DFT results

Q: What does r²SCAN + SOC give for AuAlTe2 (Pccm)?
A: The S (undoped, τ ∝ 1/DOS, 600 K) is -531 uV/K and the S (undoped, τ ∝ 1/DOS, 900 K) is -396 uV/K.

Task: estimate the r²SCAN+rVV10 result for Li2C2O2N8·4H2O (P-1).
Answer: linear pressure coefficient of E_g -10.1 meV/GPa, theoretical volume deformation potential of the band gap a_V 0.25 eV, theoretical hydrostatic deformation potential of the lowest direct gap (dE/d ln V) -0.28 eV and K 24.5 GPa

Q: What does DFT-r2SCAN give for IrZn2Ga (P63/mmc)?
A: The theoretical band gap with SOC is 0.00 eV.

Q: What does r²SCAN+rVV10 give for Cs2CrU2S6 (C2/m)?
A: The total magnetic moment per atom is 0.73 μB per atom.

Q: What does DFT-r2SCAN give for Ta4Nb2Sn3C3 (C2/c)?
A: The Fermi-level DOS projected onto Ta 5d orbitals (per eV per Ta atom) is 0.51, the Fermi-level DOS projected onto Nb 4d orbitals (per eV per Nb atom) is 0.59, the Fermi-level DOS projected onto Sn 5s orbitals (per eV per Sn atom) is 0.041, the Fermi-level DOS projected onto Sn 5p orbitals (per eV per Sn atom) is 0.19 and the Fermi-level DOS projected onto C 2p orbitals (per eV per C atom) is 0.090.

Q: What does DFT-HSE06 give for In2TeO6 (P321)?
A: The Heyd–Scuseria–Ernzerhof (HSE06) bulk modulus B is 167 GPa, the G_HSE06 is 70 GPa and the HSE06 Young's modulus is 185 GPa.

Q: What does r²SCAN+rVV10 give for ScTe (P4/nmm)?
A: The electric field gradient V_zz at Sc is 1.19 ×10²¹ V/m², the EFG asymmetry parameter η at the Sc site is 0.00, the absolute value of eQV_zz/h at the scandium nucleus is 6.31 MHz, the position of the highest-frequency peak in the scandium NQR spectrum is 1.35 MHz, the electric field gradient V_zz at Te is 5.49 ×10²¹ V/m² and the EFG asymmetry parameter η at the Te site is 0.00.

Q: What does r²SCAN+rVV10 give for amorphous In85Si15 oxide (remark: a learned potential made the glass)?
A: The mass density is 6.21 g/cc.

Task: estimate the DFT-r2SCAN result for Ag2InBO4 (I-4).
Answer: mean atomic volume 12.4 Å³ per atom

Q: What does a dielectric-dependent hybrid + SOC give for KTa0.5Nb0.5O3/LaScO3 on LaScO3(001)?
A: The valence band offset E_v(KTa0.5Nb0.5O3) − E_v(LaScO3) is 0.155 eV, the theoretical E_g(KTa0.5Nb0.5O3) is 3.169 eV and the theoretical E_g(LaScO3) is 6.168 eV.

Task: estimate the SevenNet-0 (machine-learned potential) result for β-MoGe2 (I4/mmm) (+0.8% uniaxial strain along [001]).
Answer: lowest optical phonon frequency at Γ (imaginary shown as negative) 60.42 1/cm

Q: What does DFT-HSE06 give for a defect pair of a strontium atom occupying a hafnium lattice site and a tantalum atom occupying a hafnium lattice site in HfZrO4 (Pc) (an ordered alloy)?
A: The metastable acceptor level (0/1−) above E_v is 0.90 eV, the metastable acceptor level (0/1−) below E_c is 4.68 eV, the metastable transition level (3−/4−) above E_v is 5.45 eV and the metastable transition level (3−/4−) below E_c is 0.13 eV.

Q: What does r²SCAN+U give for PbFe(SeO4)2 (C2/m)?
A: The electric field gradient V_zz at Pb is -16.9 ×10²¹ V/m², the EFG asymmetry parameter η at the Pb site is 0.05, the electric field gradient V_zz at Fe is 16.8 ×10²¹ V/m², the EFG asymmetry parameter η at the Fe site is 0.67, the electric field gradient V_zz at Se is -1.27 ×10²¹ V/m² and the EFG asymmetry parameter η at the Se site is 0.55.

Q: What does r²SCAN+rVV10 give for amorphous Ge11Se81Te8 (remark: a learned potential made the glass)?
A: The high-frequency relative permittivity (ε_∞) is 7.92 and the total static dielectric constant is 11.0.

Q: What does r²SCAN+U give for NiRhO2 (Pmmm)?
A: The unscreened intraband plasma energy is 4.10 eV, the lowest bare plasma energy over all polarisations is 1.84 eV, the lowest volume plasmon energy E_p is 4.79 eV, the width Δ(ħω) of the transparency band above the plasmon is 0.00 eV, the solar absorptivity of the opaque material is 56 % and the luminous transmittance of a 10 nm thick film is 45 %.

Q: What does DFT-r2SCAN give for Sr3P14 (P21/c) (at 300 K)?
A: The lattice thermal conductivity κ_L is 0.56 W/(m·K), the lattice thermal conductivity without isotope scattering is 0.56 W/(m·K), the κ_L at 100 nm grain size is 0.51 W/(m·K), the phonon thermal diffusivity is 0.37 mm²/s, the C_V per unit volume is 1.51 MJ/(m³ K) and the heat-capacity-weighted relative anharmonic linewidth (% of phonon frequency) is 3.0.

Task: estimate the DFT-r2SCAN result for LiPtF6 (R-3).
Answer: n(Pt 5d) per atom summed over filled states 7.0, platinum 5d band centre (filled states only, Fermi level at zero) -4.39 eV, n(F 2p) per atom summed over filled states 5.5 and fluorine 2p band centre (filled states only, Fermi level at zero) -3.25 eV

Task: estimate the DFT-PBE result for V2CAs (P63/mmc).
Answer: enthalpy of formation -0.55 eV atom⁻¹

In experiments on Mn2SiO4 (Pnma), the density is 4.05 g/cm³.
Task: estimate the DFT-r2SCAN result for Mn2SiO4 (I4/mmm).
Answer: ρ 5.01 g/cc, energy above the convex hull of competing phases 268 meV per atom and E_coh per atom 5.36 eV atom⁻¹

Q: What does DFT-r2SCAN give for Co2GeP (P21/c)?
A: The unscreened intraband plasma energy is 1.83 eV, the lowest bare plasma energy over all polarisations is 1.33 eV, the lowest volume plasmon energy E_p is 21.35 eV, the solar absorptivity of the opaque material is 49 %, the luminous transmittance of a 10 nm thick film is 25 % and the spectral width of the hyperbolic regime is 0.00 eV.

Q: What does DFT-r2SCAN give for Li7Ag32InO2F38 (P-4) (no spin)?
A: The mean atomic volume is 13.0 Å³ per atom.

Q: What does r²SCAN+U give for a neutral Y vacancy in Y3MoO6 (R-3) (Y-rich)?
A: The formation energy is 7.54 eV.

Q: What does DFT-r2SCAN give for Li2PdSc4Si8O24 (P-1)?
A: The mean atomic volume is 12.0 Å³ per atom.

Q: What does HSE06+BSE give for RbLiWO4 (I-4)?
A: The E_B of the lowest-lying direct exciton is 2.660 eV, the E_X (lowest bright state) is 3.986 eV and the 589 nm refractive index with excitonic contributions included is 1.693.